According to r²SCAN, Gd3La13O24 (space group C2) has a B/G of 2.74, a longitudinal speed of sound of 5.42 km/s, a transverse sound velocity of 2.69 km/s, an average speed of sound of 3.02 km/s, a T_Debye of 344 K and a minimum lattice contribution to the thermal conductivity of 0.88 W/m-K.

According to r²SCAN, Mo2InCuO8 (space group C2/c) has a B/G of 2.79, a longitudinal speed of sound of 5.72 km/s, a transverse sound velocity of 2.82 km/s, an average speed of sound of 3.16 km/s, a T_Debye of 418 K and a minimum lattice contribution to the thermal conductivity of 1.2 W/m-K.